{"formula": "Mo4C3", "sg": "R-3m, rhombohedral", "xc": "HSE12", "cell volume V (hexagonal axes, 21 atoms) [Å³]": 234.1}
{"formula": "Al3Ru5", "sg": "P-6m2, hexagonal", "xc": "r2SCAN", "cell volume V (Z = 1) [Å³]": 112.2, "volume per atom [Å³]": 14.03}
{"formula": "GaHgCuIr", "sg": "I-4m2, tetragonal", "xc": "PET-MAD-S 1.6 (machine-learned potential)", "remark": "doubtful: it relaxed to a cell whose proportions differ from the given one's by over 8%", "cell volume V (8 atoms) [Å³]": 121.5}
{"formula": "CoCaOS", "sg": "P6_3mc, hexagonal", "xc": "r2SCAN", "cell volume V [Å³]": 133.0, "number of atoms in the cell": 8}
{"formula": "nickel monoxide (NiO)", "sg": "Fm-3m, cubic", "xc": "BLYP", "cell volume V [Å³]": 76.88, "number of atoms in the cell": 8, "volume per atom [Å³]": 9.610}
{"formula": "AlInScN3", "sg": "P2_1, monoclinic", "xc": "PET-MAD-S 1.6+D3(BJ) (machine-learned potential)", "cell volume V [Å³]": 157.4, "number of atoms in the cell": 12}
{"formula": "CuNi2Sr", "sg": "R-3m, rhombohedral", "xc": "r2SCAN", "cell volume V (hexagonal axes, Z = 3) [Å³]": 222.8}
{"formula": "post-titanite CaGe2O5", "xc": "HSE06", "cell volume V [Å³]": 347.5, "number of atoms in the cell": 32}
{"formula": "bismuth oxide iodate (BiO(IO3))", "sg": "Pca2_1, orthorhombic", "xc": "r2SCAN0", "cell volume V (Z = 4) [Å³]": 358.6}
{"formula": "ZrCu2Tl2Te4", "sg": "P4_2/mcm, tetragonal", "xc": "r2SCAN", "cell volume V (18 atoms) [Å³]": 544.0}
{"formula": "NiPt2Rh3Fe2", "sg": "Amm2, orthorhombic", "xc": "PBEsol", "cell volume V (16 atoms) [Å³]": 208.2}
{"formula": "L12 Pd3Pt", "sg": "Pm-3m", "xc": "PBE", "cell volume V (Z = 1) [Å³]": 61.89}
{"formula": "PdLi2Sb", "sg": "F-43m, cubic", "xc": "rev-vdW-DF2", "cell volume V [Å³]": 263.0, "number of atoms in the cell": 16}
{"formula": "GaZr6P2", "sg": "P-62m, hexagonal", "xc": "SevenNet-0 (machine-learned potential)", "cell volume V (Z = 1) [Å³]": 175.4}
{"formula": "ZnMnPb2O2SeS", "sg": "P3m1, trigonal", "xc": "MACE-MPA-0 (machine-learned potential)", "cell volume V [Å³]": 344.7, "number of formula units Z": 2, "volume per atom [Å³]": 21.54}
{"formula": "rubidium cadmium tribromide (RbCdBr3)", "sg": "Pm-3m, cubic", "xc": "PET-OMat-S (machine-learned potential)", "cell volume V [Å³]": 174.1, "number of formula units Z": 1, "volume per atom [Å³]": 34.82}
{"formula": "HgSnPb3Se5", "sg": "R3m, rhombohedral", "xc": "HSE06", "cell volume V (hexagonal axes, 30 atoms) [Å³]": 828.4}
{"formula": "hcp copper", "sg": "P6_3/mmc, hexagonal", "xc": "PBE+D3(BJ)", "cell volume V [Å³]": 22.70, "number of atoms in the cell": 2}
{"formula": "Sr2HfPbO6", "sg": "Fm-3m", "xc": "SevenNet-0 (machine-learned potential)", "cell volume V [Å³]": 597.3, "number of formula units Z": 4}
{"formula": "Y2AsSb", "sg": "P3m1, trigonal", "xc": "r2SCAN", "cell volume V [Å³]": 221.2, "number of atoms in the cell": 8}
{"formula": "Tl2InGaTe4", "sg": "I-42m", "xc": "r2SCAN+rVV10", "cell volume V [Å³]": 508.2, "number of formula units Z": 2, "volume per atom [Å³]": 31.76}
{"formula": "ZnHg2CdSTe3", "sg": "Amm2, orthorhombic", "xc": "r2SCAN", "cell volume V [Å³]": 498.1, "number of atoms in the cell": 16}
{"formula": "SnGeO3", "sg": "R-3", "xc": "r2SCAN+rVV10", "cell volume V (hexagonal axes, Z = 6) [Å³]": 438.0, "volume per atom [Å³]": 14.60}
{"formula": "ThSn", "sg": "Pm-3m", "xc": "PBEsol", "cell volume V [Å³]": 56.00, "number of formula units Z": 1}